First-principles data

Q: What does r2SCAN meta-GGA give for wurtzite ZnO (space group P63mc)?
A: The cell volume V (Z = 2) is 47.44 Å³.

Q: What does GGA-PBEsol give for Pt3InSb (space group P-6m2)?
A: The unit-cell volume (Z = 1) is 94.54 Å³.

Task: estimate the GGA-PBEsol result for ordered AlP0.2As0.8 (space group R3m).
Answer: volume of the conventional unit cell (hexagonal axes, 30 atoms) 672.4 Å³

Task: estimate the r2SCAN meta-GGA result for TiIrGe (space group P-62c).
Answer: cell volume V (18 atoms) 278.1 Å³

Task: estimate the r2SCAN meta-GGA result for CaYNi (space group Cmcm).
Answer: unit cell volume (Z = 4) 326.6 Å³

Q: What does r2SCAN meta-GGA give for KRaBP2O8 (space group Cc)?
A: The unit cell volume (Z = 4) is 766.0 Å³.

Q: What does r²SCAN+rVV10 give for V2MoTe6 (space group C2/m)?
A: The unit-cell volume (18 atoms) is 455.6 Å³.

Q: What does r2SCAN meta-GGA give for Mg6Au5Ge (space group Cmmm)?
A: The unit cell volume (Z = 2) is 424.8 Å³.

Task: estimate the r²SCAN+rVV10 result for AgMg3Pd(PO4)3 (space group C2/c).
Answer: unit cell volume 875.2 Å³ and number of formula units Z 4

Q: What does r2SCAN meta-GGA give for MgScAlO4 (space group R3m)?
A: The volume of the conventional unit cell (hexagonal axes, Z = 3) is 226.1 Å³.

Q: What does MS2 give for GaAlB2P4 (space group Amm2)?
A: The volume of the conventional unit cell (16 atoms) is 252.6 Å³.

Q: What does GGA-PBEsol give for Rh2CuPb (space group Fm-3m)?
A: The unit-cell volume is 241.5 Å³ and the number of atoms in the cell is 16.

Task: estimate the r²SCAN+D4 result for C3H6S (space group P21/c).
Answer: conventional cell volume 402.0 Å³ and number of atoms in the cell 40

Q: What does PET-OMat-S (machine-learned potential) give for In4Ga3AlSb8 (space group P-4m2)?
A: The unit cell volume is 531.5 Å³ and the number of atoms in the cell is 16.

Q: What does GGA-PBEsol give for Co7Sn (space group Fm-3m)?
A: The unit cell volume (32 atoms) is 366.2 Å³.

Task: estimate the r2SCAN meta-GGA result for Mg5In (space group R32).
Answer: volume of the conventional unit cell (hexagonal axes, 18 atoms) 404.8 Å³

Task: estimate the r²SCAN+U result for K3U4O12 (space group C2/m).
Answer: conventional cell volume (Z = 2) 720.5 Å³

Q: What does MS1 give for ScNbAl4 (space group F-43m)?
A: The unit cell volume (Z = 4) is 404.7 Å³.

Q: What does GGA-PBEsol give for V4CrMo (space group Cmmm)?
A: The unit cell volume (Z = 2) is 156.0 Å³ and the volume per atom is 13.00 Å³.

Q: What does PBE+U give for Mn2P3O10 (space group P21/m)?
A: The unit cell volume (Z = 2) is 371.1 Å³.

Q: What does PET-OMat-S (machine-learned potential) give for Cd2HgS2Se (space group P3m1)?
A: The unit cell volume (6 atoms) is 165.9 Å³.

Q: What does r2SCAN meta-GGA give for CdHgC4N4S4 (space group I-4)?
A: The unit cell volume is 573.0 Å³ and the number of atoms in the cell is 28.

Task: estimate the vdW-DF-cx result for Pt2S3Se (space group Pm).
Answer: cell volume V 110.8 Å³, number of formula units Z 1 and volume per atom 18.47 Å³

Task: estimate the PBEsol+D3(BJ) result for BS (space group Fmm2).
Answer: cell volume 209.5 Å³ and number of formula units Z 8